Computed values

MgSnZr in P4/nmm by r2SCAN => bare conduction-electron plasma energy E$_p$ 3.30 eV, lowest of the three principal unscreened plasma energies 2.69 eV, energy of the lowest plasmon mode 15.20 eV, solar absorptivity of the opaque material 47 %, T$_{lum}$ (film thickness 10 nm) 23 %, energy width ΔE of the hyperbolic window 0.00 eV
K2AgPu3O12 in C2/m by r2SCAN shifted to the HSE06 gap => principal refractive index at 589 nm (25° from a) 2.37, refractive index along the b axis at 589 nm 2.65, refractive index (589 nm, 54° from c) 2.79
O$_6$ThTi$_2$ in C2/m by r2SCAN => K/μ 2.33, speed of longitudinal sound waves 6.47 km/s, shear sound velocity 3.38 km/s, mean sound speed 3.78 km/s, Θ$_D$ 480 K, minimum lattice thermal conductivity 1.3 W/(m K)
Cl$_2$ILi in P6$_3$/mmc, at p = 2 GPa by TASK => median optical transition energy E$_{med}$ 8.593 eV